Computed values

## La2ScSn (P4/mmm)
r²SCAN results
resistivity times mean free path along worst axis: 26.7 ×10⁻¹⁶ Ω m²